First-principles data

## BiPtInO₆ (space group P4₂nm, #102)
r²SCAN results
abs. cross section per particle volume (small sphere in water, 400–700 nm): 8.1 μm²/μm³
abs. cross section per particle volume (small sphere in water, 700–1350 nm): 1.5 μm²/μm³

## YCo4Al (space group F-43m)
r²SCAN results
abs. cross section per particle volume (small sphere in water, 400–700 nm): 16 μm²/μm³
abs. cross section per particle volume (small sphere in water, 700–1350 nm): 5.2 μm²/μm³

## Ca₂ScPd₉ (space group P4/mmm, #123)
r²SCAN results
abs. cross section per particle volume (small sphere in water, 400–700 nm): 15 μm²/μm³
abs. cross section per particle volume (small sphere in water, 700–1350 nm): 6.2 μm²/μm³

## YMnCoC₂ (space group I4̄m2, #119)
r²SCAN results
abs. cross section per particle volume (small sphere in water, 400–700 nm): 19 μm²/μm³
abs. cross section per particle volume (small sphere in water, 700–1350 nm): 6.0 μm²/μm³

## Ag8Te (space group I4/mmm)
r²SCAN results
abs. cross section per particle volume (small sphere in water, 400–700 nm): 23 μm²/μm³
abs. cross section per particle volume (small sphere in water, 700–1350 nm): 4.2 μm²/μm³

## La₃Zn₃Al₈ (space group Immm, #71)
r²SCAN results
abs. cross section per particle volume (small sphere in water, 400–700 nm): 11 μm²/μm³
abs. cross section per particle volume (small sphere in water, 700–1350 nm): 3.8 μm²/μm³

## YSc₂ZrN₄ (space group R3m, #160)
r²SCAN results
abs. cross section per particle volume (small sphere in water, 400–700 nm): 6.4 μm²/μm³
abs. cross section per particle volume (small sphere in water, 700–1350 nm): 29 μm²/μm³

## HfCu2Ga2 (space group P4/nmm)
r²SCAN results
abs. cross section per particle volume (small sphere in water, 400–700 nm): 15 μm²/μm³
abs. cross section per particle volume (small sphere in water, 700–1350 nm): 6.7 μm²/μm³

## TbRu₂P₂ (space group I4/mmm, #139)
r²SCAN results
abs. cross section per particle volume (small sphere in water, 400–700 nm): 16 μm²/μm³
abs. cross section per particle volume (small sphere in water, 700–1350 nm): 5.9 μm²/μm³

## BaPd₃Pt₂ (space group P6/mmm, #191)
r²SCAN results
abs. cross section per particle volume (small sphere in water, 400–700 nm): 16 μm²/μm³
abs. cross section per particle volume (small sphere in water, 700–1350 nm): 4.3 μm²/μm³

## Ni₂HfSn (space group P6₃/mmc, #194)
r²SCAN results
abs. cross section per particle volume (small sphere in water, 400–700 nm): 12 μm²/μm³
abs. cross section per particle volume (small sphere in water, 700–1350 nm): 5.9 μm²/μm³

## CaPdPtGa₂ (space group I4̄m2, #119)
r²SCAN results
abs. cross section per particle volume (small sphere in water, 400–700 nm): 31 μm²/μm³
abs. cross section per particle volume (small sphere in water, 700–1350 nm): 4.2 μm²/μm³

## Zr3IrAl3Si2 (space group P-62m)
r²SCAN results
abs. cross section per particle volume (small sphere in water, 400–700 nm): 12 μm²/μm³
abs. cross section per particle volume (small sphere in water, 700–1350 nm): 4.8 μm²/μm³

## Ho2Au2In (space group P4/mbm)
r²SCAN results
abs. cross section per particle volume (small sphere in water, 400–700 nm): 20 μm²/μm³
abs. cross section per particle volume (small sphere in water, 700–1350 nm): 4.3 μm²/μm³

## VW₃Mo₈ (space group Immm, #71)
r²SCAN results
abs. cross section per particle volume (small sphere in water, 400–700 nm): 9.5 μm²/μm³
abs. cross section per particle volume (small sphere in water, 700–1350 nm): 4.3 μm²/μm³

## Ca₂MgSn₅ (space group Pbam, #55)
r²SCAN results
abs. cross section per particle volume (small sphere in water, 400–700 nm): 12 μm²/μm³
abs. cross section per particle volume (small sphere in water, 700–1350 nm): 2.1 μm²/μm³